DFT results

Ag2CuAsSe4 (I-4), (001) surface, ending in half a plane of Se over AgCu and, on the other side, ending in half a plane of Se over AgAs
functional: r2SCAN+rVV10
mean surface energy γ: 0.57 J m-2
mean tensile surface stress averaged over in-plane directions: 0.5 N/m

Heusler GaMnRu2 (Fm-3m), (111) face, terminated by Ga over Ru and, on the other side, terminated by Ru over Mn
functional: r²SCAN
mean surface energy γ: 3.00 J m-2
mean tensile surface stress averaged over in-plane directions: 0.7 N/m

AgHf (P4/nmm), (101) face, terminated by Hf over Hf and, on the other side, terminated by Ag over Ag
functional: r²SCAN
mean surface energy γ: 1.88 J m-2
mean tensile surface stress averaged over in-plane directions: 2.1 N/m

AlMnCrV (F-43m), (111) face, terminated by a half-occupied layer of Cr over V and, on the other side, terminated by a half-occupied layer of Cr over Al
functional: r²SCAN
mean surface energy γ: 2.51 J m-2
mean tensile surface stress averaged over in-plane directions: -1.1 N/m

FeMn2Ge (F-43m), (111) face, terminated by a half-occupied layer of Mn over Ge and, on the other side, terminated by a half-occupied layer of Mn over Mn and Fe
functional: r²SCAN
mean surface energy γ: 1.62 J m-2
mean tensile surface stress averaged over in-plane directions: 1.5 N/m

HfTiN2 (P4/mmm), (001) surface, ending in TiN over HfN and, on the other side, ending in HfN over TiN
functional: r²SCAN
mean surface energy γ: 1.63 J m-2
mean tensile surface stress averaged over in-plane directions: 4.2 N/m

ZnCu2GeTe4 (I-4), (112) face, terminated by 4 Te over Cu2ZnGe and, on the other side, terminated by Cu2ZnGe over 4 Te
functional: r2SCAN+rVV10
mean surface energy γ: 0.52 J m-2
mean tensile surface stress averaged over in-plane directions: 0.4 N/m

AlRh2Sc (Fm-3m), (111) face, terminated by Sc over Rh and, on the other side, terminated by Rh over Al
functional: r²SCAN
mean surface energy γ: 2.32 J m-2
mean tensile surface stress averaged over in-plane directions: 2.7 N/m

AlZn2AuSr (Imm2), (001) face, terminated by Zn over ZnAl and, on the other side, terminated by Sr over Au
functional: r²SCAN
mean surface energy γ: 1.00 J m-2
mean tensile surface stress averaged over in-plane directions: 0.5 N/m

fluorite-type platinum dialuminide, (100) face, terminated by Pt over 2 Al and, on the other side, terminated by 2 Al over Pt
functional: r²SCAN
mean surface energy γ: 1.78 J m-2
mean tensile surface stress averaged over in-plane directions: 1.0 N/m

Ce2Sb (I4/mmm), (101) face, terminated by Ce over Ce and Sb and, on the other side, terminated by Ce over Sb
functional: r2SCAN+rVV10
mean surface energy γ: 1.15 J m-2
mean tensile surface stress averaged over in-plane directions: 0.8 N/m

RbMgCl3 (rubidium magnesium chloride) (P63/mmc), (10-10) face, terminated by 2 Cl over RbMg2Cl and, on the other side, terminated by Rb2Cl2 over 2 Cl
functional: r2SCAN+rVV10
mean surface energy γ: 0.32 J m-2
occupied surface-state level above the bulk VBM: 0.16 eV
energy of the lowest unoccupied surface state below the CBM: 0.16 eV
mean tensile surface stress averaged over in-plane directions: 0.1 N/m

langasite-type Zn3La3Ge2SbO14, (01-11) face, terminated by O over Zn and, on the other side, terminated by La over 2 O
functional: r²SCAN
mean surface energy γ: 1.26 J m-2
energy of the lowest unoccupied surface state below the CBM: 0.15 eV
mean tensile surface stress averaged over in-plane directions: 0.8 N/m

Zn3IrCa (P4/nmm), (100) face, terminated by CaIrZn over 2 Zn and, on the other side, terminated by 2 Zn over CaIrZn
functional: r²SCAN
mean surface energy γ: 1.01 J m-2
mean tensile surface stress averaged over in-plane directions: 1.3 N/m

SrRu3O12 (R3c), (01-12) surface, ending in O over O and, on the other side, ending in O over RuO
functional: r²SCAN
mean surface energy γ: 0.094 J m-2
mean tensile surface stress averaged over in-plane directions: 0.0 N/m

ordered GaAs0.875P0.125 (F-43m), (100) face, terminated by a half-occupied layer of Ga over As3P and, on the other side, terminated by a half-occupied layer of Ga over 4 As
functional: r²SCAN
mean surface energy γ: 1.00 J m-2
mean tensile surface stress averaged over in-plane directions: 0.0 N/m

Ru2NbMg (P4/mmm), (001) face, terminated by Mg over Ru and, on the other side, terminated by Ru over Nb
functional: r²SCAN
mean surface energy γ: 1.80 J m-2
mean tensile surface stress averaged over in-plane directions: 1.4 N/m

GaInAg2Te4 (I-4), (110) face, terminated by Te over AgIn and, on the other side, terminated by AgGaTe2 over Te
functional: r2SCAN+rVV10
mean surface energy γ: 0.39 J m-2
mean tensile surface stress averaged over in-plane directions: 0.6 N/m

Cu2InGaS4 (I-4), (101) surface, ending in Cu over S and Cu and, on the other side, ending in S over Ga
functional: r²SCAN
mean surface energy γ: 0.53 J m-2
mean tensile surface stress averaged over in-plane directions: 0.0 N/m

Ga2MgSc (P4/mmm), (110) face, terminated by ScMg over 2 Ga and, on the other side, terminated by 2 Ga over ScMg
functional: r²SCAN
mean surface energy γ: 1.48 J m-2
mean tensile surface stress averaged over in-plane directions: 0.3 N/m

Co12Y2P7 (P-6), (10-10) face, terminated by CoP over Co and, on the other side, terminated by Co over P and Y
functional: r²SCAN
mean surface energy γ: 1.85 J m-2
mean tensile surface stress averaged over in-plane directions: 1.2 N/m

SrCa3F8 (Pm-3m), (221) surface, ending in half a plane of F over 2 Ca and, on the other side, ending in half a plane of F over SrCa
functional: r²SCAN
mean surface energy γ: 0.58 J m-2
occupied surface-state level above the bulk VBM: 0.26 eV
mean tensile surface stress averaged over in-plane directions: 1.1 N/m

Pt5Ni (P4/mmm), (001) face, terminated by Pt over Pt, Pt and Ni and, on the other side, terminated by Pt over Pt and Ni
functional: r²SCAN
mean surface energy γ: 2.06 J m-2
mean tensile surface stress averaged over in-plane directions: 3.6 N/m

Co2FeGa (Fm-3m), (100) surface, ending in 2 Co over FeGa and, on the other side, ending in FeGa over 2 Co
functional: r²SCAN
mean surface energy γ: 2.48 J m-2
mean tensile surface stress averaged over in-plane directions: 2.9 N/m

Sb8Te9 (R-3m), (0001) surface, ending in Sb over Sb and, on the other side, ending in Te over Sb, Te, Sb, Te, Te, Sb, Te, Sb, Te and Te
functional: r2SCAN+rVV10
mean surface energy γ: 0.21 J m-2
mean tensile surface stress averaged over in-plane directions: 0.7 N/m

spinel CdFe2O4 (Fd-3m), (311) surface, ending in half a plane of O over Fe and, on the other side, ending in half a plane of O over O
functional: r2SCAN+U
mean surface energy γ: 1.24 J m-2
occupied surface-state level above the bulk VBM: 0.68 eV
energy of the lowest unoccupied surface state below the CBM: 1.02 eV
mean tensile surface stress averaged over in-plane directions: 0.9 N/m

InAgSeS (Cc), (11-1) face, terminated by Ag over S and, on the other side, terminated by Se over In
functional: r2SCAN+rVV10
mean surface energy γ: 0.50 J m-2
mean tensile surface stress averaged over in-plane directions: 0.1 N/m

ZrErSb (I4/mmm), (101) face, terminated by Er over Zr and, on the other side, terminated by Sb over Zr
functional: r²SCAN
mean surface energy γ: 1.41 J m-2
mean tensile surface stress averaged over in-plane directions: 1.5 N/m

Co2La5 (C2/c), (001) face, terminated by La over La and La and, on the other side, terminated by La over La and Co
functional: r²SCAN
mean surface energy γ: 0.86 J m-2
mean tensile surface stress averaged over in-plane directions: 1.0 N/m

V2Ti2GeSi (P4mm), (101) face, terminated by a half-occupied layer of Ti over V and, on the other side, terminated by a half-occupied layer of Ti over Ti and V
functional: r²SCAN
mean surface energy γ: 2.84 J m-2
mean tensile surface stress averaged over in-plane directions: 1.0 N/m

Zr3O (P6322), (11-21) surface, ending in half a plane of O over 3 Zr
functional: r²SCAN
mean surface energy γ: 1.77 J m-2
mean tensile surface stress averaged over in-plane directions: 1.9 N/m